r²SCAN predicts that trigonal RaAl2Si2O8 [P-3, no. 147] has an E_above_hull of 0.0 meV atom⁻¹, an energy of cohesion of 6.39 eV atom⁻¹, a volumetric mass density of 3.94 g/cm^3 and a SOC-corrected formation energy of -3.260 eV atom⁻¹.
phonons at Γ and the response to a field (r2SCAN) gives tetragonal Ga2SiTe [P-4m2, no. 115] (temperature: 600, bands: hse06, carriers: electrons, doping: 19) a DC dielectric constant specified in the AMSET settings of 14.4 and an effective polar optical phonon energy ħω_po of 26 meV.
r2SCAN+U predicts that cubic Cs2LiCeF6 [Fm-3m, no. 225] has an E_above_hull of 50 meV atom⁻¹ and a volumetric mass density of 4.90 g/cm^3.
r2SCAN shifted to the HSE06 gap gives monoclinic Na4CuPd3O8 [C2/m, no. 12] a static refractive index n(0) of 2.42, an optical permittivity ε_opt of 5.88, a refractive index n (λ = 589 nm) of 2.67, a zero-frequency electronic birefringence Δn(0) of 0.471, a birefringence at 589 nm of 0.715 and a direct absorption edge (α = 1 μm⁻¹) of 2.61 eV.
RS-DDH predicts that Te-site S (S(Te)) in hexagonal Zn3Se2Te [P63mc, no. 186] (dopant: S, 16.7%) (remark: doubtful: differences from other cells or methods may come from unequal k-meshes, smearings or other settings) has a computed largest energy gap near the Fermi level of 1.362 eV and a computed HOMO-LUMO gap of 1.362 eV.
r²SCAN predicts that Sr2Ca2Zn [I4/mmm] has a spectral width of the indefinite-permittivity range of 0.00 eV and a mean imaginary dielectric constant ε₂ due to interband transitions at wavelengths of 800 to 2500 nm of 27.
MACE-MPA-0+D3(BJ) (machine-learned potential) gives trigonal SrRuTeO6 [P312, no. 149] (-0.75% isotropic strain within the (0001) plane) an elastic strain energy of 1.133 meV atom⁻¹ and an avg. in-plane stress (+ = tension) of -1.687 GPa.
r²SCAN predicts that orthorhombic Ca3LaGa2 [Pmc21, no. 26] has a K0 of 33 GPa.
r2SCAN+rVV10 predicts that rhombohedral Ca3BiP [R-3c, no. 167] has an in-plane electron effective mass m*ab of 0.19 m₀ and a me* along c of 0.15 m₀.
LDA gives C-site As (As(C)) in triclinic H3Sn2PCO3Cl2 [P-1, no. 2] (1-in-4 replacement) (remark: doubtful: it includes the strain energy of another functional's geometry) a substitution energy E_sub of 3.2 eV.
r2SCAN+rVV10 with HSE06 band edges gives a Ba2ZnN2(001)/orthorhombic SrZrO3(010) stack a hole barrier from Ba2ZnN2 into SrZrO3 of 1.99 eV and an electron barrier from SrZrO3 into Ba2ZnN2 of -2.13 eV.
r²SCAN predicts that CsPO2Cl2 [Pnma] has an E_above_hull of 0.0 meV atom⁻¹, an energy of cohesion of 3.98 eV atom⁻¹ and a volumetric mass density of 3.10 g/cm^3.
vdW-DF3-opt1 predicts that VAs2 [I4/mmm] has a density of states within about 0.2 eV of the Fermi energy of 0.651 states/eV per atom, a mean Fermi speed of 5.442 10⁵ m/s, a modulus of rigidity (Hill average) of 44.05 GPa, an E_VRH of 114.3 GPa, an elastic constant C11 of 242.4 GPa and an elastic constant C12 of 73.62 GPa.
r²SCAN gives tetragonal spinel LiZnNbO4 [P4322] (at 300 K) a third-order anharmonic force in classically sampled thermal configurations as a percent of the harmonic force of 17, a four-phonon scattering as a percentage of all scattering of heat-carrying phonons of 10 and a tunnelling contribution as a percentage of thermal conductivity of 10.
HSE06 predicts that NaAg3Br4 [I-42m] has a computed Eg of 3.0 eV.
r2SCAN+rVV10 gives glassy Si–B–N (8 at.% Si, 60 at.% B and 32 at.% N, mass density 2.116 g cm⁻³) (remark: a learned potential made the glass; this method failed its lab check; its conductivities tend to be low) an AF thermal conductivity at 100 K of 0.419 W m⁻¹ K⁻¹, an AF thermal conductivity at 150 K of 0.687 W m⁻¹ K⁻¹, an AF thermal conductivity at 200 K of 0.921 W m⁻¹ K⁻¹, an AF thermal conductivity at 250 K of 1.11 W m⁻¹ K⁻¹, an AF thermal conductivity at 400 K of 1.49 W m⁻¹ K⁻¹ and an AF thermal conductivity at 500 K of 1.63 W m⁻¹ K⁻¹.
r2SCAN+rVV10 predicts that 2H-LaBr2 [P63/mmc] has a phonon free energy at 50 K of 19 meV atom⁻¹, a phonon free energy at 100 K of 12 meV atom⁻¹, a phonon free energy at 200 K of -17 meV atom⁻¹, a phonon free energy at 298 K of -57 meV atom⁻¹, a phonon free energy at 600 K of -225 meV atom⁻¹ and a phonon free energy at 1000 K of -507 meV atom⁻¹.
r²SCAN predicts that fcc Ca [Fm-3m, no. 225] (+1.5% axial strain in the [111] direction) has an in-plane ρλ product of 12.62 10⁻¹⁶ Ω m², a ρλ figure of merit for c-axis transport of 13.77 10⁻¹⁶ Ω m², an elastic strain energy of 1.042 meV atom⁻¹ and a uniaxial stress (+ tensile, − compressive) of 0.548 GPa.
HSE06 predicts that monoclinic LiPaCl5 [C2/c, no. 15] has a computed Eg^dir of 3.34 eV.
r²SCAN predicts that orthorhombic Ra2Pa2O7 [Imma, no. 74] has a volume of 18 Å³ per atom.
r²SCAN gives SrMg2O3 [Immm] (at 600 K) a phonon frequency below which 50% of the heat is carried of 130 cm⁻¹ and a phonon frequency below which 90% of the heat is carried of 430 cm⁻¹.
r2SCAN+rVV10 with HSE06 band edges predicts that Fm-3m Mg2Sn(111) on R-3m B6O(0001) has a hole barrier from Mg2Sn into B6O of 2.38 eV and an electron barrier from B6O into Mg2Sn of -0.38 eV.
r²SCAN gives monoclinic Pd4Pt2Au3 [C2/m, no. 12] a mean imaginary dielectric constant ε₂ due to interband transitions at wavelengths of 800 to 2500 nm of 56.
r²SCAN predicts that rhombohedral SrRhPd2Ga4 [R-3m, no. 166] has a N(EF) of 0.41 per eV per atom.
r²SCAN predicts that hexagonal MnPd3Cu3 [P63/m, no. 176] has an occupation n_3d per Mn atom of 5.5, a mean energy of the filled manganese 3d states measured from the Fermi level of -3.21 eV, an occupation n_4d per Pd atom of 9.4, a mean energy of the filled palladium 4d states measured from the Fermi level of -2.87 eV, an occupation n_3d per Cu atom of 9.8 and a mean energy of the filled copper 3d states measured from the Fermi level of -2.67 eV.
r²SCAN predicts that trigonal Bi4As2Se3 [P-3m1, no. 164] has a K0 of 30 GPa.
r²SCAN gives Au2CuSbSe4 [I-42m] (remark: without LO-TO splitting) a highest phonon wavenumber at q = 0 (without LO–TO splitting) of 185 cm⁻¹.
r²SCAN gives ZnGeAsP [I212121] a temperature derivative of the valence band maximum energy at room temperature without thermal expansion of 0.08 meV/K, a zero-point shift ΔE_VBM without lattice expansion of 17 meV and a fixed-lattice ΔE_VBM(300 K) of 32 meV.
r²SCAN predicts that Y2Ni4As3P [P-4m2] has a volume of 15 Å³ per atom.
r2SCAN+rVV10 predicts that monoclinic Tl6AtBr5 [C2/m, no. 12] has a shortest Tl–Br distance of 3.22 Å and a shortest Tl–At distance of 3.46 Å.
r²SCAN predicts that CaCeH5 [I41md] has an occupation n_5d per Ce atom of 2.0, a mean energy of the filled cerium 5d states measured from the Fermi level of -3.81 eV, an occupation n_4f per Ce atom of 1.1, an occupation n_1s per H atom of 1.3 and a mean energy of the filled hydrogen 1s states measured from the Fermi level of -3.79 eV.
r²SCAN predicts that tetragonal Sc2RhPt3Si4 [P-4m2, no. 115] has a shortest Pt–Si distance of 2.34 Å, a shortest Rh–Si distance of 2.42 Å and a shortest Sc–Si distance of 2.98 Å.